Computed values

crystal, symmetry, theory, result
Tl₄Si₂Te₅Se, "P1̄, no. 2", r²SCAN+rVV10, volume of the unit cell 763.9 Å³; number of atoms in the cell 24
MgHgO₂, "Pmmn, no. 59", r²SCAN, volume of the unit cell 99.14 Å³; number of formula units Z 2
Au₂Mn, "I4/mmm, no. 139", OFR2, volume of the unit cell 97.08 Å³; number of formula units Z 2
Na₂Mg₃Cl₈, "R3̄m, no. 166", r²SCAN, volume of the unit cell (hexagonal axes) 913.8 Å³; number of atoms in the cell 39
NdTeF, "Cmme, no. 67", PBEsol, volume of the unit cell 257.2 Å³; number of atoms in the cell 12
Li31MnO8SCl15, P4mm, r²SCAN, volume of the unit cell 748.2 Å³; number of atoms in the cell 56
NaBiPd₂F₈, "I422, no. 97", optB86b-vdW, volume of the unit cell 334.8 Å³; number of atoms in the cell 24
TiMnSe₄, "C2/m, no. 12", optPBE-vdW, volume of the unit cell 268.7 Å³; number of formula units Z 2